DFT results

Q: What does r2SCAN+rVV10 give for tetragonal CeLiBr₄F (I4̄)?
A: The net magnetic moment is 0.00 μB/formula unit.

Q: What does GGA-PBE give for trigonal Zr₂Ca₂S₅ (P3̄m1)?
A: The total magnetic moment per formula unit is 0.00 μB.

Task: estimate the r2SCAN+rVV10 result for rhombohedral ThCaSb₂ (R3̄m).
Answer: total magnetic moment per formula unit 0.00 μB

Task: estimate the r2SCAN+rVV10 result for orthorhombic RuLa₃N₅ (Pnma).
Answer: magnetic moment 0.00 μB per formula unit

Q: What does r²SCAN give for tetragonal Al₄Zn₁₃Pt₁₅ (P4mm)?
A: The total magnetic moment per formula unit is 0.00 μB.

Q: What does HSE06 give for tetragonal ThPbO₃ (P4/nmm)?
A: The total magnetic moment per formula unit is 0.00 Bohr magnetons.

Q: What does r²SCAN give for tetragonal Pd₂ScBa (P4/nmm)?
A: The total spin moment is 0.00 μB per formula unit.

Task: estimate the r²SCAN result for monoclinic CaCl₂O₄ (C2).
Answer: net moment per formula unit 0.00 μB

Q: What does r²SCAN give for orthorhombic Ni₄C (Pmma) (remark: the magnetic order is undecided)?
A: The M_tot is 0.98 μB per formula unit.

Task: estimate the r2SCAN+rVV10 result for monoclinic AuAsSe (P2₁/c).
Answer: magnetic moment 0.00 μB/formula unit

Q: What does r2SCAN+U give for orthorhombic VMgBaF₆ (Pbcn) (remark: the magnetic order is undecided)?
A: The magnetic moment is 0.00 μB per formula unit.

Task: estimate the optB88-vdW result for rhombohedral NbIn₂S₂ (R3m).
Answer: total spin moment per formula unit 0.00 μB

Q: What does GGA-PBEsol give for cubic Al₂Mo (Fm3̄m) (remark: doubtful; another spin order may be lower)?
A: The total magnetic moment per formula unit is 0.59 Bohr magnetons.

Task: estimate the r²SCAN result for rhombohedral AlCr₂C (R3m).
Answer: magnetic moment 0.00 μB/formula unit

Q: What does r²SCAN give for tetragonal HfSr₂GeO₆ (I4/m)?
A: The total spin moment per formula unit is 0.00 μB.

Q: What does r²SCAN give for triclinic Zr₄BaSi₂ (P1̄) (remark: the magnetic order is undecided)?
A: The net moment per formula unit is 0.03 μB.

Task: estimate the r²SCAN result for tetragonal NiCo₂V (P4/mmm).
Answer: net moment per formula unit 0.89 μB

Task: estimate the LDA result for cubic ReMnSn₂O₆ (Fm3̄m) (remark: doubtful; another spin order may be lower).
Answer: total magnetic moment per formula unit 1.61 μB

Q: What does r²SCAN give for orthorhombic ZrCa₃O₅ (Cmc2₁)?
A: The total spin moment per formula unit is 0.00 μB.

Task: estimate the r2SCAN+rVV10 result for monoclinic InZn₂Li₄SbS₈ (P2).
Answer: M_tot 0.00 μB per formula unit

Task: estimate the r²SCAN result for InTiO (P4/nmm).
Answer: net moment per formula unit 0.00 μB

Task: estimate the r2SCAN+rVV10 result for trigonal ScLa₃As₄ (P3̄m1).
Answer: magnetic moment 0.00 μB per formula unit

Q: What does GGA-PBEsol give for monoclinic NbTaV₂O₈ (C2/m) (remark: another spin order may be lower)?
A: The magnetic moment is 3.61 μB/formula unit.

Q: What does PBEsol+SOC give for tetragonal In₂Co₂Rh₄BC (I4/mmm) (remark: another spin order may be lower)?
A: The magnetic moment is 1.01 μB per formula unit.

Q: What does r²SCAN give for orthorhombic CoThH₂ (Cmcm)?
A: The total magnetic moment per formula unit is 1.0 μB.

Q: What does r²SCAN give for orthorhombic NbON (Pca2₁)?
A: The net magnetic moment is 0.00 μB/formula unit.

Q: What does r2SCAN+U give for SrCaCuO2Cl2 (I4mm)?
A: The magnetic moment is 0.00 μB/formula unit.

Task: estimate the r²SCAN result for rhombohedral Ni₈La₈Ca₃ (R3̄m).
Answer: net moment 0.00 μB/formula unit

Q: What does r2SCAN+rVV10 give for orthorhombic Y₆GeSe₄ (Cmcm)?
A: The total magnetic moment is 1.23 μB/formula unit.

Task: estimate the rev-vdW-DF2 result for Cr2OTeI2 (Pmm2) (remark: another spin order may be lower).
Answer: magnetic moment per formula unit 6.09 μB

Task: estimate the r²SCAN result for rhombohedral Ag₃BO₃ (R3̄c).
Answer: magnetic moment 0.00 μB/formula unit

Task: estimate the r2SCAN+rVV10 result for monoclinic CdCa₂TeO₆ (P2₁/c).
Answer: net moment per formula unit 0.00 μB